First-principles data

KCa2InCl6 in R3, rhombohedral by r2SCAN meta-GGA -> volume of the conventional unit cell (hexagonal axes) 892.7 Å³, number of formula units Z 3
Hf2Ta5In in P4/mmm, tetragonal by r2SCAN meta-GGA -> volume of the conventional unit cell (8 atoms) 155.3 Å³, volume per atom 19.41 Å³
LiLuMgWO6 in R3 by r2SCAN meta-GGA -> volume of the conventional unit cell (hexagonal axes) 339.0 Å³, number of atoms in the cell 30
Ga3SbTe2 in P3m1 by r²SCAN+rVV10 -> volume of the conventional unit cell 178.7 Å³, number of formula units Z 1
RhAgIr6 in P4/mmm, tetragonal by r2SCAN meta-GGA -> volume of the conventional unit cell (8 atoms) 115.6 Å³, volume per atom 14.45 Å³
SnSi5 in I-4m2, tetragonal by DFT (PBEsol) -> volume of the conventional unit cell (Z = 2) 266.0 Å³
LaScSe3 in Pnma by r2SCAN meta-GGA -> volume of the conventional unit cell (20 atoms) 519.0 Å³
CuPbGeAs3 in P1, triclinic by MACE-MPA-0 (machine-learned potential) -> volume of the conventional unit cell (Z = 2) 303.0 Å³
In3Ga3P4Sb2 in Cm, monoclinic by DFT (PBEsol) -> volume of the conventional unit cell 609.2 Å³, number of formula units Z 2
YWC2 in Pnma, orthorhombic by r2SCAN meta-GGA -> volume of the conventional unit cell 208.3 Å³, number of formula units Z 4
Sb (antimony) in Pm-3m, cubic by PET-MAD-S 1.6 (machine-learned potential) -> volume of the conventional unit cell 29.27 Å³, number of atoms in the cell 1, volume per atom 29.27 Å³
TlMo3Se3 in P63/m by r2SCAN meta-GGA -> volume of the conventional unit cell (14 atoms) 325.1 Å³
In3GaP4 in I-42m, tetragonal by r²SCAN+rVV10 -> volume of the conventional unit cell 384.3 Å³, number of atoms in the cell 16
URhGe in Pnma by r2SCAN meta-GGA -> volume of the conventional unit cell 228.4 Å³, number of atoms in the cell 12, volume per atom 19.03 Å³
tetragonal potassium tetrahydroborate by MACE-MPA-0 (a learned potential that was trained on PBE), at its own relaxed structure and not DFT's -> volume of the conventional unit cell 148.1 Å³, number of atoms in the cell 12
LiBa4Ga5Se12 in P-421c by AM05 -> volume of the conventional unit cell 1215 Å³, number of atoms in the cell 44
Th2PaO6 in P-3m1, trigonal by r2SCAN meta-GGA -> volume of the conventional unit cell 129.4 Å³, number of formula units Z 1, volume per atom 14.38 Å³
PdRe2O8 in C2, monoclinic by vdW-DF3-opt2 -> volume of the conventional unit cell 343.2 Å³, number of formula units Z 2
Ag2GeTeS2 in Cc, monoclinic by r²SCAN+rVV10 -> volume of the conventional unit cell 562.3 Å³, number of formula units Z 4
Co3TeCl4 in I212121 by r²SCAN+U -> volume of the conventional unit cell (32 atoms) 1098 Å³
Cs2SnTe3 in P-1 by r2SCAN meta-GGA -> volume of the conventional unit cell 592.6 Å³, number of atoms in the cell 12
Cs2TiBrI5 in I4mm, tetragonal by r2SCAN meta-GGA -> volume of the conventional unit cell 768.4 Å³, number of atoms in the cell 18
AgNi2Al in P3m1 by MACE-MPA-0 (machine-learned potential) -> volume of the conventional unit cell 54.60 Å³, number of atoms in the cell 4
ScInSb2Se6 in Pm by rVV10 -> volume of the conventional unit cell 274.2 Å³, number of formula units Z 1
Al3PAs2 in P3m1 by PET-MAD-S 1.6+D3(BJ) (machine-learned potential) -> volume of the conventional unit cell (Z = 1) 130.7 Å³
Mn3Fe3Co2Ni2 in P4mm, tetragonal by DFT (PBEsol) (remark: doubtful) -> volume of the conventional unit cell (10 atoms) 103.9 Å³
La3ScGe3 in P-6m2 by SevenNet-l3i5 (machine-learned potential) -> volume of the conventional unit cell 197.2 Å³, number of formula units Z 1
SiGe2 in C2221, orthorhombic by DFT (PBEsol) -> volume of the conventional unit cell 470.0 Å³, number of atoms in the cell 24
Cu2Ge2MoTe5 in P312 by r²SCAN+rVV10 -> volume of the conventional unit cell 1064 Å³, number of formula units Z 4
SrV3S6 in C2/m, monoclinic by r2SCAN meta-GGA -> volume of the conventional unit cell 861.6 Å³, number of formula units Z 4
LiAcN in P4/nmm, tetragonal by r2SCAN meta-GGA -> volume of the conventional unit cell (Z = 2) 127.5 Å³
Hf2Nb2VC5 in R3m, rhombohedral by DFT (PBEsol) -> volume of the conventional unit cell (hexagonal axes) 330.4 Å³, number of formula units Z 3